AgY₂Si₃ [Fmmm]; r²SCAN; unscreened plasma energy of free electrons 2.79 eV; least unscreened plasma energy over polarisations 2.65 eV; lowest plasmon 15.36 eV; sunlight absorbed by an opaque piece 49 %; daylight through a 10 nm film 24 %; width of hyperbolic range 0.00 eV
Pd₂CaAs₂ [P4/mmm]; r²SCAN; unscreened plasma energy of free electrons 4.77 eV; least unscreened plasma energy over polarisations 4.64 eV; lowest plasmon 14.00 eV; plasmonic quality −ε1/ε2 at 633 nm 0.09; sunlight absorbed by an opaque piece 45 %; daylight through a 10 nm film 39 %
Co₂YSi₂ [I4/mmm]; r²SCAN; unscreened plasma energy of free electrons 4.08 eV; least unscreened plasma energy over polarisations 3.45 eV; lowest plasmon 17.42 eV; plasmonic quality −ε1/ε2 at 633 nm 0.19; sunlight absorbed by an opaque piece 45 %; daylight through a 10 nm film 40 %
Mn₃LaGe₂ [P6₃/mmc]; r²SCAN; unscreened plasma energy of free electrons 2.93 eV; least unscreened plasma energy over polarisations 2.74 eV; lowest plasmon 14.50 eV; sunlight absorbed by an opaque piece 53 %; daylight through a 10 nm film 31 %; width of hyperbolic range 0.00 eV
Au₄AgMg₂La [R3̄m]; r²SCAN; unscreened plasma energy of free electrons 4.86 eV; least unscreened plasma energy over polarisations 3.79 eV; plasmonic quality −ε1/ε2 at 633 nm 0.57; sunlight absorbed by an opaque piece 32 %; daylight through a 10 nm film 24 %; width of hyperbolic range 0.00 eV
Sn₄PtCo [P4/mmm]; r²SCAN; unscreened plasma energy of free electrons 4.84 eV; least unscreened plasma energy over polarisations 4.33 eV; lowest plasmon 14.83 eV; sunlight absorbed by an opaque piece 42 %; daylight through a 10 nm film 18 %; width of hyperbolic range 0.00 eV
NiSi₂P₃ [Imm2]; r²SCAN; unscreened plasma energy of free electrons 2.63 eV; least unscreened plasma energy over polarisations 1.89 eV; lowest plasmon 19.69 eV; sunlight absorbed by an opaque piece 59 %; daylight through a 10 nm film 32 %; width of hyperbolic range 0.11 eV
Y5SiSe5 [C2/m]; r²SCAN+rVV10; unscreened plasma energy of free electrons 2.90 eV; least unscreened plasma energy over polarisations 2.57 eV; lowest plasmon 1.08 eV; width of clear window above plasmon 0.26 eV; sunlight absorbed by an opaque piece 70 %; daylight through a 10 nm film 63 %
In₃PtPd₂Sc₃ [P6̄2m]; r²SCAN; unscreened plasma energy of free electrons 3.52 eV; least unscreened plasma energy over polarisations 2.89 eV; lowest plasmon 11.62 eV; plasmonic quality −ε1/ε2 at 633 nm 0.18; sunlight absorbed by an opaque piece 44 %; daylight through a 10 nm film 27 %
Cu₆PdSr₂Si [R3̄m]; r²SCAN; unscreened plasma energy of free electrons 3.78 eV; least unscreened plasma energy over polarisations 2.72 eV; lowest plasmon 9.64 eV; plasmonic quality −ε1/ε2 at 633 nm 0.53; sunlight absorbed by an opaque piece 39 %; daylight through a 10 nm film 32 %
In3Ga2Bi4 [C2/m]; r²SCAN+rVV10; unscreened plasma energy of free electrons 4.95 eV; least unscreened plasma energy over polarisations 4.19 eV; lowest plasmon 13.21 eV; plasmonic quality −ε1/ε2 at 633 nm 0.62; sunlight absorbed by an opaque piece 25 %; daylight through a 10 nm film 12 %
Au₂Co₃Ta₂ [R3̄m]; r²SCAN; unscreened plasma energy of free electrons 3.01 eV; least unscreened plasma energy over polarisations 2.87 eV; lowest plasmon 11.36 eV; sunlight absorbed by an opaque piece 44 %; daylight through a 10 nm film 22 %; width of hyperbolic range 0.00 eV
AlAu₃Y [P2₁/m]; r²SCAN; unscreened plasma energy of free electrons 4.38 eV; least unscreened plasma energy over polarisations 3.55 eV; lowest plasmon 12.32 eV; plasmonic quality −ε1/ε2 at 633 nm 0.47; sunlight absorbed by an opaque piece 35 %; daylight through a 10 nm film 27 %
NaAuSn [Pnma]; r²SCAN; unscreened plasma energy of free electrons 4.00 eV; least unscreened plasma energy over polarisations 3.21 eV; lowest plasmon 10.82 eV; plasmonic quality −ε1/ε2 at 633 nm 0.17; sunlight absorbed by an opaque piece 40 %; daylight through a 10 nm film 23 %
Zn₄RuSc₅ [P4/mmm]; r²SCAN; unscreened plasma energy of free electrons 4.55 eV; lowest plasmon 13.29 eV; sunlight absorbed by an opaque piece 48 %; daylight through a 10 nm film 31 %; width of hyperbolic range 0.00 eV; mean interband ε2 from 800 to 2500 nm 12
Sn₂Ni₄Sc₃ [P3̄m1]; r²SCAN; unscreened plasma energy of free electrons 2.42 eV; least unscreened plasma energy over polarisations 2.14 eV; lowest plasmon 14.52 eV; sunlight absorbed by an opaque piece 49 %; daylight through a 10 nm film 31 %; width of hyperbolic range 0.00 eV
Ti2RhGa [F-43m]; r²SCAN; unscreened plasma energy of free electrons 2.61 eV; lowest plasmon 14.80 eV; sunlight absorbed by an opaque piece 47 %; daylight through a 10 nm film 13 %; mean interband ε2 from 800 to 2500 nm 13
Sc₃GeSe₂ [Immm]; r²SCAN; unscreened plasma energy of free electrons 3.95 eV; least unscreened plasma energy over polarisations 3.79 eV; lowest plasmon 17.97 eV; sunlight absorbed by an opaque piece 59 %; daylight through a 10 nm film 38 %; width of hyperbolic range 0.00 eV
ordered Zr₀.₈Ti₀.₂ [Ibam]; r²SCAN; unscreened plasma energy of free electrons 2.45 eV; least unscreened plasma energy over polarisations 2.40 eV; lowest plasmon 16.41 eV; plasmonic quality −ε1/ε2 at 633 nm 0.02; sunlight absorbed by an opaque piece 38 %; daylight through a 10 nm film 17 %
AlInSr₃Si₂ [Imm2]; r²SCAN; unscreened plasma energy of free electrons 2.36 eV; least unscreened plasma energy over polarisations 0.83 eV; lowest plasmon 0.69 eV; interband onset 0.67 eV; width of clear window above plasmon 0.00 eV; sunlight absorbed by an opaque piece 59 %
AlNi₉Sc₂ [P4/mmm]; r²SCAN; unscreened plasma energy of free electrons 3.26 eV; least unscreened plasma energy over polarisations 2.86 eV; lowest plasmon 13.61 eV; plasmonic quality −ε1/ε2 at 633 nm 0.16; sunlight absorbed by an opaque piece 39 %; daylight through a 10 nm film 16 %
SrSc2Ga4 [Immm]; r²SCAN; unscreened plasma energy of free electrons 2.98 eV; least unscreened plasma energy over polarisations 2.02 eV; lowest plasmon 13.28 eV; sunlight absorbed by an opaque piece 50 %; daylight through a 10 nm film 36 %; width of hyperbolic range 0.00 eV
ordered Ta₁.₅Nb₁.₅Ru [Immm]; r²SCAN; unscreened plasma energy of free electrons 5.37 eV; least unscreened plasma energy over polarisations 4.32 eV; lowest plasmon 22.02 eV; plasmonic quality −ε1/ε2 at 633 nm 0.09; sunlight absorbed by an opaque piece 36 %; daylight through a 10 nm film 18 %
InTi₂N [R3̄m]; r²SCAN; unscreened plasma energy of free electrons 3.36 eV; least unscreened plasma energy over polarisations 3.26 eV; lowest plasmon 14.66 eV; sunlight absorbed by an opaque piece 45 %; daylight through a 10 nm film 20 %; width of hyperbolic range 0.00 eV
IrLaSi₃ [I4mm]; r²SCAN; unscreened plasma energy of free electrons 4.07 eV; lowest plasmon 16.12 eV; plasmonic quality −ε1/ε2 at 633 nm 0.07; sunlight absorbed by an opaque piece 45 %; daylight through a 10 nm film 25 %; width of hyperbolic range 0.00 eV
Pr2MgGe2 [P4/mbm]; r²SCAN; unscreened plasma energy of free electrons 2.49 eV; least unscreened plasma energy over polarisations 2.25 eV; lowest plasmon 13.92 eV; sunlight absorbed by an opaque piece 53 %; daylight through a 10 nm film 23 %; width of hyperbolic range 0.00 eV
ZnIrY [Pnma]; r²SCAN; unscreened plasma energy of free electrons 3.91 eV; least unscreened plasma energy over polarisations 3.33 eV; lowest plasmon 14.76 eV; sunlight absorbed by an opaque piece 41 %; daylight through a 10 nm film 18 %; width of hyperbolic range 0.00 eV
PdLaCa₂Ba [P4/mmm]; r²SCAN; unscreened plasma energy of free electrons 2.39 eV; least unscreened plasma energy over polarisations 2.17 eV; lowest plasmon 9.47 eV; plasmonic quality −ε1/ε2 at 633 nm 0.31; sunlight absorbed by an opaque piece 43 %; daylight through a 10 nm film 40 %
Pd₇Co [I4/mmm]; r²SCAN; unscreened plasma energy of free electrons 5.61 eV; least unscreened plasma energy over polarisations 4.86 eV; lowest plasmon 7.87 eV; plasmonic quality −ε1/ε2 at 633 nm 0.79; sunlight absorbed by an opaque piece 26 %; daylight through a 10 nm film 21 %
Al₂Ca₃Ge₂ [C2/m]; r²SCAN; unscreened plasma energy of free electrons 3.05 eV; least unscreened plasma energy over polarisations 2.08 eV; lowest plasmon 12.86 eV; sunlight absorbed by an opaque piece 54 %; daylight through a 10 nm film 32 %; width of hyperbolic range 0.26 eV
La2YScSb4 [P2/m]; r²SCAN+rVV10; unscreened plasma energy of free electrons 1.73 eV; least unscreened plasma energy over polarisations 1.67 eV; lowest plasmon 14.21 eV; sunlight absorbed by an opaque piece 59 %; daylight through a 10 nm film 35 %; width of hyperbolic range 0.00 eV
TiMoAl2 [P4/mmm]; r²SCAN; unscreened plasma energy of free electrons 4.88 eV; least unscreened plasma energy over polarisations 4.49 eV; lowest plasmon 17.35 eV; plasmonic quality −ε1/ε2 at 633 nm 0.12; sunlight absorbed by an opaque piece 38 %; daylight through a 10 nm film 22 %